anduoite (ruthenium diarsenide) by PET-OMat-S (machine-learned potential) -> unit-cell volume 103.1 Å³, number of atoms in the cell 6
SiGe3 (space group No. 115) by PET-OMAD-S (machine-learned potential) -> unit-cell volume 87.86 Å³, number of formula units Z 1
Sb6Se4Te5 (space group C2/m) by r2SCAN+D3(BJ) -> unit-cell volume (30 atoms) 918.4 Å³, volume per atom 30.61 Å³
Pt3P2Se2 (space group No. 199) by DFT-PBE (remark: doubtful) -> unit-cell volume (28 atoms) 658.7 Å³, volume per atom 23.52 Å³
AlBNSb (space group R3m) by DFT-r2SCAN -> unit-cell volume (hexagonal axes) 174.4 Å³, number of formula units Z 3
ScSbSe2Te (space group No. 160) by PBE+D3(BJ) -> unit-cell volume (hexagonal axes) 392.1 Å³, number of atoms in the cell 15
MnAgIn2S4 (space group I-42m) by DFT-PBEsol -> unit-cell volume 375.5 Å³, number of formula units Z 2
CaSbS3 (space group No. 148) by DFT (LDA) -> unit-cell volume (hexagonal axes, 30 atoms) 734.1 Å³
Ag4InSn (space group No. 38) by DFT-HSE06 -> unit-cell volume (Z = 2) 235.3 Å³
Sn5Ge3O8 (space group Cm) by rVV10 -> unit-cell volume (32 atoms) 557.6 Å³
Ga2Al2Te3S3 (space group No. 8) by SCAN+rVV10 -> unit-cell volume 486.8 Å³, number of formula units Z 2, volume per atom 24.34 Å³
SnGe (space group I-4m2) by GFN1-xTB (tight binding) -> unit-cell volume 342.5 Å³, number of formula units Z 6
tetragonal stannous fluoride by DFT-PBE -> unit-cell volume 236.5 Å³, number of formula units Z 4
YCo2In (space group No. 51) by DFT-PBEsol -> unit-cell volume (Z = 2) 137.4 Å³, volume per atom 17.17 Å³
Nb4C5 (space group No. 87) by DFT-r2SCAN -> unit-cell volume 219.2 Å³, number of formula units Z 2
ScHfTi (space group No. 187) by DFT-PBE -> unit-cell volume 62.73 Å³, number of formula units Z 1
NiMn4O5 (space group No. 166) by r2SCAN+U -> unit-cell volume (hexagonal axes) 316.5 Å³, number of formula units Z 3
Y4PSe2S (space group No. 10) by DFT-r2SCAN -> unit-cell volume (8 atoms) 184.0 Å³
RbCuZrSe3 (space group No. 63) by PBE0 -> unit-cell volume (24 atoms) 616.8 Å³
ZnAl (space group No. 129) by PET-OMat-S (machine-learned potential) -> unit-cell volume (4 atoms) 63.21 Å³
Sr2MgUO6 (space group I4/m) by DFT-r2SCAN -> unit-cell volume 275.2 Å³, number of atoms in the cell 20
fcc nickel by LAK -> unit-cell volume (4 atoms) 44.71 Å³
LiHgSnI3 (space group P21/m) by r2SCAN+rVV10 -> unit-cell volume (12 atoms) 451.0 Å³
MgPt3S8 (space group R-3m) by rVV10 -> unit-cell volume (hexagonal axes) 714.3 Å³, number of formula units Z 3
PdCu2Sb2 (space group No. 12) by r2SCAN+rVV10 -> unit-cell volume (150 atoms) 2793 Å³
CdGaSbS (space group No. 31) by r2SCAN+rVV10 -> unit-cell volume (Z = 2) 213.1 Å³, volume per atom 26.64 Å³
Nb2Ni (space group No. 129) by vdW-DF3-opt2 -> unit-cell volume 92.38 Å³, number of formula units Z 2
Pb2(BF4)F3 (space group P31m) by DFT-r2SCAN -> unit-cell volume 150.8 Å³, number of formula units Z 1
K2TaBiO6 (space group No. 225) by MACE-MPA-0 (machine-learned potential) -> unit-cell volume 573.8 Å³, number of atoms in the cell 40, volume per atom 14.34 Å³
NbMoSi4 (space group No. 12) by r2SCAN+D3(BJ)-ATM -> unit-cell volume (12 atoms) 166.1 Å³, volume per atom 13.84 Å³
TiMnTe4 (space group No. 12) by rev-vdW-DF2 -> unit-cell volume (12 atoms) 311.6 Å³
Li4Ca3F10 (space group No. 139) by DFT-r2SCAN -> unit-cell volume (Z = 2) 378.4 Å³